DFT results

orthorhombic CCaCu₂O₉Ra₄ (space group Amm2) by DFT (r2SCAN) -> unit cell volume 571.2 Å³, number of formula units Z 2, volume per atom 16.80 Å³
anatase hafnium(IV) oxide by MACE-MPA-0+D3(BJ) (machine-learned potential) -> unit cell volume 168.6 Å³, number of atoms in the cell 12